ScZnAsO (P4/nmm) by GGA-PBEsol -> unit-cell volume 121.0 Å³, number of atoms in the cell 8
NaMnGa2As (P4/nmm, tetragonal) by r2SCAN meta-GGA -> unit-cell volume (Z = 2) 197.9 Å³